Simulation summary

At the r2SCAN + SOC level, mobile holes (h⁺) in BaCaMgBi2 (space group Cmc21, orthorhombic) (remark: The undoped crystal's own electrons and holes change the coefficient by 10 μV/K or more up to 10¹⁸ per cm³ at 300 K, up to 10¹⁹ at 600 K and up to 10²⁰ at 900 K, and the second set's often at heavier doping and lower temperature too. Those values, of which some even have their sign reversed, hang on the gap, and on giving electrons and holes the same relaxation time. r2SCAN usually makes a gap too narrow. HSE06 gives these bands a gap of 0.11 eV) shows a 600 K Seebeck coefficient when doped to 1e+19 carriers per cubic centimeter of 113 uV/K and a 600 K Seebeck coefficient when doped to 1e+20 carriers per cubic centimeter of 94 uV/K.
According to r2SCAN + SOC, mobile holes (h⁺) in Zn8Se7S (space group F-43m, cubic) has a 600 K Seebeck coefficient when doped to 1e+18 carriers per cubic centimeter of 608 uV/K, a 600 K Seebeck coefficient when doped to 1e+19 carriers per cubic centimeter of 410 uV/K, a 600 K Seebeck coefficient when doped to 1e+20 carriers per cubic centimeter of 224 uV/K and a 600 K Seebeck coefficient when doped to 1e+21 carriers per cubic centimeter of 91 uV/K.
At the r2SCAN + SOC level, mobile holes (h⁺) in BiRhO3 (space group Pnma, orthorhombic) (remark: The undoped crystal's own electrons and holes change the coefficient by 10 μV/K or more up to 10¹⁹ per cm³ at 600 K and up to 10²⁰ at 900 K, and the second set's often at heavier doping and lower temperature too. Those values, of which some even have their sign reversed, hang on the gap, and on giving electrons and holes the same relaxation time. r2SCAN usually makes a gap too narrow. HSE06 gives these bands a gap of 1.65 eV) shows a 600 K Seebeck coefficient when doped to 1e+18 carriers per cubic centimeter of 165 uV/K, a 600 K Seebeck coefficient when doped to 1e+19 carriers per cubic centimeter of 528 uV/K, a 600 K Seebeck coefficient when doped to 1e+20 carriers per cubic centimeter of 369 uV/K and a 600 K Seebeck coefficient when doped to 1e+21 carriers per cubic centimeter of 178 uV/K.
According to r2SCAN + SOC, mobile holes (h⁺) in ZnPd2PtO6 (space group Cmmm, orthorhombic) (remark: The undoped crystal's own electrons and holes change the coefficient by 10 μV/K or more up to 10²⁰ per cm³ at 300 K, up to 10²¹ at 600 K and up to 10²¹ at 900 K, and the second set's often at heavier doping and lower temperature too. Those values hang on the overlap, and on giving electrons and holes the same relaxation time. r2SCAN can close a real gap) has a 600 K Seebeck coefficient when doped to 1e+18 carriers per cubic centimeter of 77 uV/K, a 600 K Seebeck coefficient when doped to 1e+19 carriers per cubic centimeter of 79 uV/K, a 600 K Seebeck coefficient when doped to 1e+20 carriers per cubic centimeter of 97 uV/K and a 600 K Seebeck coefficient when doped to 1e+21 carriers per cubic centimeter of 99 uV/K.
At the HSE06 + SOC level, conduction-band electrons in ScIrF6 (space group R-3, rhombohedral) shows a 600 K Seebeck coefficient when doped to 1e+18 carriers per cubic centimeter of -791 uV/K, a 600 K Seebeck coefficient when doped to 1e+19 carriers per cubic centimeter of -592 uV/K, a 600 K Seebeck coefficient when doped to 1e+20 carriers per cubic centimeter of -394 uV/K and a 600 K Seebeck coefficient when doped to 1e+21 carriers per cubic centimeter of -196 uV/K.
According to r2SCAN + SOC, mobile holes (h⁺) in Ag2SiF6 (space group C2/m, monoclinic) (remark: The holes are so heavy that they may hop rather than move in bands, which the calculation assumes) has a 600 K Seebeck coefficient when doped to 1e+18 carriers per cubic centimeter of 915 uV/K, a 600 K Seebeck coefficient when doped to 1e+19 carriers per cubic centimeter of 717 uV/K, a 600 K Seebeck coefficient when doped to 1e+20 carriers per cubic centimeter of 518 uV/K and a 600 K Seebeck coefficient when doped to 1e+21 carriers per cubic centimeter of 321 uV/K.
According to r2SCAN + SOC, conduction-band electrons in Ag2ScInO4 (space group P-3m1, trigonal) has a 600 K Seebeck coefficient when doped to 1e+18 carriers per cubic centimeter of -468 uV/K, a 600 K Seebeck coefficient when doped to 1e+19 carriers per cubic centimeter of -273 uV/K and a 600 K Seebeck coefficient when doped to 1e+20 carriers per cubic centimeter of -107 uV/K.
At the HSE06 + SOC level, holes in AlPS4 (space group P222) shows a 600 K Seebeck coefficient when doped to 1e+18 carriers per cubic centimeter of 659 uV/K, a 600 K Seebeck coefficient when doped to 1e+19 carriers per cubic centimeter of 461 uV/K, a 600 K Seebeck coefficient when doped to 1e+20 carriers per cubic centimeter of 267 uV/K and a 600 K Seebeck coefficient when doped to 1e+21 carriers per cubic centimeter of 101 uV/K.
According to r2SCAN + SOC, conduction-band electrons in Mg2Zn3SeS4 (space group I-4m2, tetragonal) has a 600 K Seebeck coefficient when doped to 1e+18 carriers per cubic centimeter of -392 uV/K, a 600 K Seebeck coefficient when doped to 1e+19 carriers per cubic centimeter of -203 uV/K and a 600 K Seebeck coefficient when doped to 1e+20 carriers per cubic centimeter of -66 uV/K.
At the HSE06 + SOC level, conduction-band electrons in HgGaSbTe (space group R3m, rhombohedral) shows a 600 K Seebeck coefficient when doped to 1e+18 carriers per cubic centimeter of -90 uV/K and a 600 K Seebeck coefficient when doped to 1e+19 carriers per cubic centimeter of -78 uV/K.
According to r2SCAN + SOC, conduction-band electrons in C4H6ClLiO6 (space group P-1, triclinic) (remark: The electrons are so heavy that they may hop rather than move in bands, which the calculation assumes) has a 600 K Seebeck coefficient when doped to 1e+18 carriers per cubic centimeter of -775 uV/K, a 600 K Seebeck coefficient when doped to 1e+19 carriers per cubic centimeter of -577 uV/K, a 600 K Seebeck coefficient when doped to 1e+20 carriers per cubic centimeter of -378 uV/K and a 600 K Seebeck coefficient when doped to 1e+21 carriers per cubic centimeter of -179 uV/K.
At the r2SCAN + SOC level, mobile holes (h⁺) in Cu2HgSiSe4 (space group I-42m, tetragonal) (remark: The undoped crystal's own electrons and holes change the coefficient by 10 μV/K or more up to 10¹⁸ per cm³ at 300 K, up to 10¹⁹ at 600 K and up to 10²⁰ at 900 K, and the second set's often at heavier doping and lower temperature too. Those values, of which some even have their sign reversed, hang on the gap, and on giving electrons and holes the same relaxation time. r2SCAN usually makes a gap too narrow. HSE06 gives these bands a gap of 0.88 eV) shows a 600 K Seebeck coefficient when doped to 1e+18 carriers per cubic centimeter of -96 uV/K, a 600 K Seebeck coefficient when doped to 1e+19 carriers per cubic centimeter of 275 uV/K, a 600 K Seebeck coefficient when doped to 1e+20 carriers per cubic centimeter of 292 uV/K and a 600 K Seebeck coefficient when doped to 1e+21 carriers per cubic centimeter of 138 uV/K.